Simulation summary

compound, space group, system, method, remark, result
InTiSeBr5, Pc, -, r2SCAN+rVV10, -, ΔE_f -1.14 eV/atom
Y2CI, P63/mmc, -, PBE, -, total magnetic moment per atom 0.00 μB per atom
Hf2O6Zr, P4_2/nmc, -, r2SCAN, -, electronic contribution to the dielectric constant from r2SCAN 4.85
Br3IInK, Cc, -, evGW0 from r2SCAN, -, minimum vertical QP gap in eigenvalue-only self-consistent GW with fixed W (evGW0) 5.49 eV
Li2O, Fm-3m, -, LDA, -, frequency of the lowest Γ-point optical mode (negative values denote imaginary frequencies) 477.6 cm⁻¹
MoNiRu2, P-6m2, -, WC, -, electronic density of states near the Fermi level (within about 0.2 eV) 1.305 states/eV per atom; average v_F 3.113 10⁵ m/s
B3N2P, I-4m2, -, PBEsol, -, electron effective mass m* 0.41 m0
double perovskite BiLuO6Sr2, -, -, r2SCAN, -, volumetric mass density 7.50 g/cc; energy above the convex hull of competing phases -55 meV/atom; E_coh 5.40 eV/atom
antifluorite Li2Te, Fm-3m, under uniaxial strain of -1.2% in the [111] direction, PET-MAD-S 1.6 (machine-learned potential), -, strain energy E_s 0.443 meV/atom; σ_uniaxial (tensile > 0) -0.563 GPa
La2MnCoGe2, P-4m2, -, BLYP, doubtful, maximum spin magnetic moment on a single atom 2.215 μB
ClLa3O5Zn, P4/nmm, -, r2SCAN, -, weighted surface energy γ̄ (Wulff shape) 0.45 J/m^2; Wulff area ratio A_{hkl}/A_total for the dominant form 64 %; flatness of the crystal's equilibrium form 4.11; degree of elongation of the equilibrium particle shape 1; sphericity of the Wulff shape 0.67; energy of formation for a particle 5 nanometres in size -3.091 eV/atom
GaN3Sc2, I4/mmm, -, LDA, -, calculated band gap 0.26 eV